DFT results

1. intermetallic Nb₂CuZn in P4/mmm, no. 123: r2SCAN electrons per atom (filled shells, Nb 4d) 4.6, band centre from the Fermi level (filled shells, Nb 4d) -2.03 eV, electrons per atom (filled shells, Cu 3d) 9.6, band centre from the Fermi level (filled shells, Cu 3d) -3.38 eV, electrons per atom (filled shells, Zn 3d) 9.9, band centre from the Fermi level (filled shells, Zn 3d) -7.24 eV
2. Sr2PdAlO6 in I4/m: r2SCAN electrons per atom (filled shells, Pd 4d) 7.7, band centre from the Fermi level (filled shells, Pd 4d) -4.57 eV, electrons per atom (filled shells, Al 3p) 0.6, band centre from the Fermi level (filled shells, Al 3p) -4.31 eV, electrons per atom (filled shells, O 2p) 5.1, band centre from the Fermi level (filled shells, O 2p) -2.33 eV
3. scandium copper nitride (Sc₃CuN) in Cmcm, no. 63: r2SCAN electrons per atom (filled shells, Sc 3d) 1.8, band centre from the Fermi level (filled shells, Sc 3d) -1.88 eV, electrons per atom (filled shells, Cu 3d) 9.7, band centre from the Fermi level (filled shells, Cu 3d) -3.24 eV, electrons per atom (filled shells, N 2p) 4.3, band centre from the Fermi level (filled shells, N 2p) -3.97 eV
4. intermetallic Ba₂Cu₄Zn₅ in C2/m, no. 12: r2SCAN electrons per atom (filled shells, Ba 5p) 6.0, band centre from the Fermi level (filled shells, Ba 5p) -13.72 eV, electrons per atom (filled shells, Cu 3d) 9.8, band centre from the Fermi level (filled shells, Cu 3d) -3.18 eV, electrons per atom (filled shells, Zn 3d) 10, band centre from the Fermi level (filled shells, Zn 3d) -7.47 eV
5. niobium nickel phosphide (Nb₂NiP) in P2₁/m, no. 11: r2SCAN electrons per atom (filled shells, Nb 4d) 4.3, band centre from the Fermi level (filled shells, Nb 4d) -2.63 eV, electrons per atom (filled shells, Ni 3d) 8.7, band centre from the Fermi level (filled shells, Ni 3d) -2.60 eV, electrons per atom (filled shells, P 3p) 3.6, band centre from the Fermi level (filled shells, P 3p) -5.14 eV
6. Pb4Ga4GeS12 in P-421c: r2SCAN electrons per atom (filled shells, Pb 6s) 1.9, band centre from the valence band top (filled shells, Pb 6s) -6.45 eV, electrons per atom (filled shells, Pb 6p) 1.4, electrons per atom (filled shells, Ga 4s) 1.0, band centre from the valence band top (filled shells, Ga 4s) -7.37 eV, electrons per atom (filled shells, Ga 4p) 1.7
7. intermetallic Ba₂Ga₅Sn₃ in P4̄m2, no. 115: r2SCAN electrons per atom (filled shells, Sn 5s) 1.4, band centre from the Fermi level (filled shells, Sn 5s) -7.79 eV, electrons per atom (filled shells, Sn 5p) 2.8, band centre from the Fermi level (filled shells, Sn 5p) -3.54 eV
8. LaAu5Ge2 in Immm: r2SCAN electrons per atom (filled shells, Ge 4s) 1.6, band centre from the Fermi level (filled shells, Ge 4s) -9.14 eV, electrons per atom (filled shells, Ge 4p) 3.1, band centre from the Fermi level (filled shells, Ge 4p) -3.81 eV